We ran DFT-r2SCAN on Sc3Zn3O in Fd-3m and found that its Bader volume averaged over Sc sites is 11.7 Å³, its Bader volume averaged over Zn sites is 19.2 Å³ and its Bader volume averaged over O sites is 12.3 Å³. When CsScP2Se3S4 in C2 is calculated with r2SCAN+rVV10, the theoretical bandgap is 1.96 eV. When the 237Np Mössbauer spectrum of KZnNpO5 in C2/c is calculated with DFT-r2SCAN, the Np Mössbauer isomer shift with respect to NpAl₂ is -81 mm/s, the signed quadrupole coupling constant (QCC) of Np is -61.82 mm/s, the main component Vzz of the EFG tensor at Np is -31.6 ×10²¹ V/m² and the EFG asymmetry parameter η at the Np site is 0.16. When rhombohedral AlC₂LiO₆ in R3̄ (temperature: 300, grain: 20) is calculated with Boltzmann equation in PET-MAD, on a structure that the potential relaxed and DFT didn't, the ratio of coherences' conductivity κC to total lattice thermal conductivity at 300 K (Boltzmann equation, machine-learned force field) is 4.72 %, the relative contribution of four-phonon processes to the scattering of heat-carrying modes at 300 K, from the Boltzmann transport equation with a machine-learned potential is 18.2 %, the Λ at κ_cum/κL = 0.5 (MLP-based phonon BTE, 300 K) is 16.3 nm, the a-axis lattice thermal conductivity at 300 K (BTE, machine-learned potential) is 10.71 W/m·K, the b-axis lattice thermal conductivity at 300 K (machine-learned interatomic potential, phonon BTE) is 10.71 W/m·K and the lattice thermal conductivity along the c axis at 300 K (BTE, MLIP) is 4.34 W/m·K. When trigonal Al₂MoO₉Sr₃ in P3̄m1 is calculated with DFT-r2SCAN, the direction-averaged optical dielectric constant is 4.595 and the direction-averaged n(0) is 2.143. When La2Au7Al3 in P2/m is calculated with DFT-r2SCAN, the intensity reflection coefficient at 450 nm is 42 %, the intensity reflection coefficient at 550 nm is 56 %, the intensity reflection coefficient at 633 nm is 60 % and the intensity reflection coefficient at 650 nm is 61 %. We ran PET-OMAD-S (machine-learned potential) on tetragonal Ag₂MgS₄Sn in P4̄2m (remark: without LO-TO splitting) and found that its highest phonon wavenumber at q = 0 (without LO–TO splitting) is 339 cm-1. We ran DFT-r2SCAN on the (001) facet of β-As₂BaZn₂ in I4/mmm (a half-occupied layer of Ba termination above As) and found that its displacement of surface barium atoms away from the middle of the slab is -0.66 Å. We ran DFT-r2SCAN on tetragonal AuNbRh₂ in P4/mmm and found that its number of 4d electrons per niobium atom in filled states is 4.0, its EF-referenced center of mass of the occupied Nb 4d partial DOS is -3.72 eV, its number of 4d electrons per rhodium atom in filled states is 8.3, its EF-referenced center of mass of the occupied Rh 4d partial DOS is -3.06 eV, its number of 5d electrons per gold atom in filled states is 9.5 and its EF-referenced center of mass of the occupied Au 5d partial DOS is -5.72 eV. When orthorhombic CaCuO₃Sr in Imm2 is calculated with r2SCAN+U (remark: without LO-TO splitting), the highest phonon wavenumber at q = 0 (without LO–TO splitting) is 591 cm-1. When orthorhombic AsRuZr in Pnma is calculated with DFT-r2SCAN, the density of states at the Fermi energy is 0.62 per eV per atom. When Rb4PtSi2O7 in P-1 is calculated with DFT-r2SCAN, the binding energy per atom relative to free atoms (SOC included) is 4.88 eV per atom.